- PmYU2P4 (promethium yttrium uranium phosphide) (P2/m, No. 10): DFT-r2SCAN max. spin moment in a sphere (excl. 4f moments) 2.24 μ_B
- PaRbAs2O6 (R-3, No. 148): DFT-r2SCAN energy above the ground-state hull 7 meV per atom, cohesive energy (E_coh) 5.30 eV per atom, density 5.17 g/cc, formation energy with SOC -2.324 eV per atom
- Al2InGa2As5 (aluminum indium gallium arsenide) (Cm, No. 8), -1.2% (010) biaxial strain: DFT-PBEsol atomic volume 23.4 A^3/atom
- La3BiO (lanthanum bismuth oxide) (R-3m, No. 166), carbon substitutional on oxygen, 1 out of 7: DFT-r2SCAN lattice parameter a 7.209 angstrom, unit-cell parameter c 8.799 angstrom, average of the 6 shortest interatomic distances from the doping site 2.550 angstrom, relative change in volume per atom 1.214 %
- Ga2Cu2Te3S (C2, No. 5), hole transport: HSE06+SOC peak thermoelectric power factor per relaxation time at 300 K for a thermopower magnitude of 100 μV/K or more 5.6 ×10¹⁰ W/(m K² s), peak thermoelectric power factor per relaxation time at 600 K for a thermopower magnitude of 100 μV/K or more 21 ×10¹⁰ W/(m K² s)
- La2RuPdC (lanthanum ruthenium palladium carbide) (P4/mmm, No. 123): DFT-r2SCAN number of 4d electrons per palladium atom in filled states 9.3, EF-referenced center of mass of the occupied Pd 4d partial DOS -2.60 eV, number of 2p electrons per carbon atom in filled states 3.1, EF-referenced center of mass of the occupied C 2p partial DOS -3.02 eV
- BaCdS2 (barium cadmium sulfide) (Pnma, No. 62), conduction electrons: HSE06+SOC S at carrier concentration 1e+18 cm⁻³ and T = 900 K -501 μV/K, S at carrier concentration 1e+19 cm⁻³ and T = 900 K -307 μV/K, S at carrier concentration 1e+20 cm⁻³ and T = 900 K -139 μV/K
- intermetallic Mo2Pd3Pt (Pmm2, No. 25): DFT-r2SCAN modulus of rigidity (G) 115 GPa, E-modulus 299 GPa, Poisson's ratio ν 0.30, density 13.1 g/cc, modulus of hydrostatic compression 254 GPa, universal anisotropy 0.68
- Pd5S2 (palladium sulfide) (C2/c, No. 15): DFT-r2SCAN modulus of rigidity (G) 25.7 GPa, E-modulus 72.5 GPa, Poisson's ratio ν 0.41, density 9.28 g/cc, modulus of hydrostatic compression 129 GPa, universal anisotropy 0.89
- Sc3SbTe3 (I4132, No. 214), calculated at 600 K: r2SCAN+rVV10 median free path ℓ of the phonons that carry heat 21 nm, median velocity of the phonons responsible for heat conduction 1.9 km/s, τ_median of heat-conducting phonons 13 ps
- TiN(001) on rock salt-structured NaF(110): r2SCAN+rVV10 (remark: this method failed a lab check: a work of adhesion's change between two substrates) W_sep 0.70 J/m², W_adh (upper limit 2 × metal surface energy) 0.70 J/m², contact angle θ 128 °
- Fe2Pb2OS2F2 (I4/mmm, No. 139), -2% (001) biaxial strain: PET-OMat-S (machine-learned potential) strain energy 7.704 meV per atom, mean in-plane normal stress in the tension-positive convention -3.631 GPa